Calculated properties

DFT (r2SCAN) gives rhombohedral Ca3SiO5 [R3m] a root-mean-square displacement of Ca along one axis at 0 K of 0.047 Å, a root-mean-square displacement of Si along one axis at 0 K of 0.041 Å and a root-mean-square displacement of O along one axis at 0 K of 0.060 Å.
r²SCAN+rVV10 predicts that cubic Cs3Sb [Fm-3m] has a bulk modulus B of 13 GPa.